We ran DFT (PBEsol) on LaPdInGa2 [Imm2, No. 44] and found that its cell volume (Z = 2) is 211.1 Å³ and its volume per atom is 21.11 Å³.
We ran DFT (r2SCAN) on ZrTiN [C2/m, No. 12] and found that its unit cell volume (Z = 4) is 172.8 Å³.
When orthorhombic terbium chromite is calculated with r²SCAN+U, the unit cell volume (20 atoms) is 220.2 Å³.
When ordered Ge0.5Si0.5O2 [C2, No. 5] is calculated with DFT (PBE), the unit-cell volume is 390.4 Å³, the number of atoms in the cell is 24 and the volume per atom is 16.27 Å³.
We ran r²SCAN+U on YMg30CrO32 [P4/mmm, No. 123] and found that its unit cell volume is 615.7 Å³, its number of formula units Z is 1 and its volume per atom is 9.620 Å³.
When La2SiAs [Cmcm, No. 63] is calculated with r²SCAN+rVV10, the unit-cell volume is 449.3 Å³ and the number of formula units Z is 4.
When AuAl8 [Cmmm] is calculated with DFT (r2SCAN), the unit-cell volume is 303.3 Å³ and the number of formula units Z is 2.
When Zn4CoSn3P16O48 [P1, No. 1] is calculated with DFT (r2SCAN), the unit cell volume is 936.0 Å³ and the number of formula units Z is 1.
When WPtCu [P4/nmm, No. 129] is calculated with MACE-MPA-0 (machine-learned potential), the unit-cell volume (6 atoms) is 88.26 Å³.
When Ta4TiC5 [Immm, No. 71] is calculated with DFT (PBEsol), the conventional cell volume is 214.9 Å³, the number of atoms in the cell is 20 and the volume per atom is 10.75 Å³.
We ran DFT-LDA on RbCu4P3 [R-3m, No. 166] and found that its cell volume (hexagonal axes) is 406.7 Å³ and its number of atoms in the cell is 24.
When C24H15F6O8SbS8 [P-1] is calculated with r²SCAN+D3(BJ), the unit cell volume (62 atoms) is 716.8 Å³ and the volume per atom is 11.56 Å³.
We ran r²SCAN+rVV10 on defect chalcopyrite mercury indium selenide and found that its cell volume (14 atoms) is 399.7 Å³ and its volume per atom is 28.55 Å³.
We ran DFT (PBEsol) on In3RhGa2 [Immm] and found that its unit-cell volume is 236.5 Å³, its number of formula units Z is 2 and its volume per atom is 19.71 Å³.
We ran PBE+D3(BJ) on K2MgH4 [I4/mmm, No. 139] and found that its unit cell volume (14 atoms) is 214.4 Å³.
When Lu2NiAl4Si2 [I4/mmm, No. 139] is calculated with rMS-RPBEl, the cell volume is 312.4 Å³, the number of atoms in the cell is 18 and the volume per atom is 17.36 Å³.
We ran BEEF-vdW on ordered In0.25Ga0.75As0.75Sb0.25 [P3m1, No. 156] and found that its volume of the unit cell (8 atoms) is 218.2 Å³.
When CH5N3 [P212121] is calculated with r²SCAN+rVV10, the unit-cell volume (36 atoms) is 293.4 Å³.
When IrPt3Rh4 [R-3m] is calculated with hybrid DFT (HSE06), the unit cell volume (hexagonal axes) is 340.0 Å³, the number of atoms in the cell is 24 and the volume per atom is 14.17 Å³.
When BeI2 [I41/acd] is calculated with PBE+D3, the volume of the unit cell is 3089 Å³ and the number of atoms in the cell is 96.
We ran DFT (r2SCAN) on CaNiO3 [P6_322, No. 182] and found that its unit cell volume (Z = 2) is 121.9 Å³ and its volume per atom is 12.19 Å³.
When K2Au2TiSe4 [C222, No. 21] is calculated with DFT (PBEsol), the cell volume V (18 atoms) is 469.8 Å³.
We ran DFT (PBEsol) on vanadium dioxide (VO2) [I4_1/amd, No. 141] and found that its unit cell volume (12 atoms) is 127.4 Å³.
We ran DFT (PBE) on RhCu [R-3m] and found that its cell volume (hexagonal axes) is 79.15 Å³ and its number of formula units Z is 3.